First-principles data

Crystal, Space group, observed, Theory, Result
RbV(SO4)2, P-3, -, r2SCAN+U shifted to the HSE06 gap, refractive index at 589 nm (across c) 1.67; refractive index at 589 nm (along c) 1.66
Sm2UO6, Immm, -, r2SCAN shifted to the HSE06 gap, refractive index at 589 nm (along a) 2.38; refractive index at 589 nm (along b) 2.35; refractive index at 589 nm (along c) 2.39
TlBi2ScO6, R3, -, r2SCAN shifted to the HSE06 gap, refractive index at 589 nm (across c) 2.46; refractive index at 589 nm (along c) 2.34
RbV2O6H, C2/c, -, r2SCAN shifted to the HSE06 gap, refractive index at 589 nm (along c) 1.77; refractive index at 589 nm (perpendicular to the bc plane) 1.84; refractive index at 589 nm (along b) 1.85
RbC2AsO6, C2/c, -, r2SCAN shifted to the HSE06 gap, refractive index at 589 nm (along b) 1.56; refractive index at 589 nm (at 10° from c) 1.58; refractive index at 589 nm (nearly perpendicular to the bc plane) 1.76
Tl2CoCl2F2, C2/m, -, r2SCAN+U+rVV10 shifted to the HSE06 gap, refractive index at 589 nm (nearly perpendicular to the ab plane) 1.97; refractive index at 589 nm (at 6° from a) 2.00; refractive index at 589 nm (along b) 2.02
AgAuF6, R-3, -, r2SCAN shifted to the HSE06 gap, refractive index at 589 nm (across c) 2.36; refractive index at 589 nm (along c) 2.54
LiTlSrO3, P2_1/m, -, r2SCAN shifted to the HSE06 gap, refractive index at 589 nm (at 28° from a) 2.10; refractive index at 589 nm (along b) 2.14; refractive index at 589 nm (at 42° from c) 2.22
HgAsBr, P2_1/m, -, r2SCAN+rVV10 shifted to the HSE06 gap, refractive index at 589 nm (at 7° from a) 2.47; refractive index at 589 nm (along b) 2.89; refractive index at 589 nm (nearly perpendicular to the ab plane) 3.52
TlAgSnF6, P312, -, r2SCAN shifted to the HSE06 gap, refractive index at 589 nm (across c) 1.56; refractive index at 589 nm (along c) 1.55
Ba3Zr2VO9, C2/m, -, r2SCAN+U shifted to the HSE06 gap, refractive index at 589 nm (at 36° from c) 2.14; refractive index at 589 nm (along b) 2.14; refractive index at 589 nm (at 37° from a) 2.20
CsYMgS3, Cmcm, -, r2SCAN+rVV10 shifted to the HSE06 gap, refractive index at 589 nm (along a) 2.18; refractive index at 589 nm (along b) 2.09; refractive index at 589 nm (along c) 2.15
Cu2HgSiTe2Se2, C2, -, r2SCAN+rVV10 shifted to the HSE06 gap, refractive index at 589 nm (nearly perpendicular to the ab plane) 3.63; refractive index at 589 nm (along b) 3.66; refractive index at 589 nm (at 4° from a) 3.76
C6H9NO5S, P2_1, -, r2SCAN+rVV10 shifted to the HSE06 gap, refractive index at 589 nm (nearly perpendicular to the bc plane) 1.59; refractive index at 589 nm (along b) 1.73; refractive index at 589 nm (at 3° from c) 1.83
RbCrGeS3, P21/m, -, r2SCAN shifted to the HSE06 gap, refractive index at 589 nm (at 14° from c) 2.56; refractive index at 589 nm (at 37° from a) 3.24; refractive index at 589 nm (along b) 3.37
Ag2MgZr2F14, C2/m, -, r2SCAN shifted to the HSE06 gap, refractive index at 589 nm (at 32° from c) 1.49; refractive index at 589 nm (along b) 1.72; refractive index at 589 nm (at 31° from a) 2.07
Na3Cr3GeSe8, R-3m, -, r2SCAN shifted to the HSE06 gap, refractive index at 589 nm (across c) 3.97; refractive index at 589 nm (along c) 3.00
LiCd2MoF8, Cmmm, -, r2SCAN+U shifted to the HSE06 gap, refractive index at 589 nm (along a) 1.56; refractive index at 589 nm (along b) 1.57; refractive index at 589 nm (along c) 1.60
Li2HoSbS4, P2/m, -, r2SCAN shifted to the HSE06 gap, refractive index at 589 nm (nearly perpendicular to the bc plane) 2.91; refractive index at 589 nm (along b) 3.18; refractive index at 589 nm (at 7° from c) 3.21
C10H6Br6HgN2, C2/m, -, r2SCAN+rVV10 shifted to the HSE06 gap, refractive index at 589 nm (at 8° from c) 1.82; refractive index at 589 nm (nearly perpendicular to the bc plane) 2.05; refractive index at 589 nm (along b) 2.09
MnS, Amm2, "MnS (alabandite, Fm-3m): refractive index 2.7 (at 671 nm)", r2SCAN shifted to the HSE06 gap, refractive index at 589 nm (along a) 2.69; refractive index at 589 nm (along b) 2.63; refractive index at 589 nm (along c) 2.55
Cs2Pu(PO4)2, P-3m1, -, r2SCAN shifted to the HSE06 gap, refractive index at 589 nm (across c) 1.68; refractive index at 589 nm (along c) 1.64
SrNiF6, R-3, -, r2SCAN+U shifted to the HSE06 gap, refractive index at 589 nm (across c) 1.71; refractive index at 589 nm (along c) 1.72
LiCo(SeO4)2, C2/m, -, r2SCAN+U shifted to the HSE06 gap, refractive index at 589 nm (at 13° from c) 2.02; refractive index at 589 nm (at 7° from b) 2.07; refractive index at 589 nm (at 13° from a) 2.11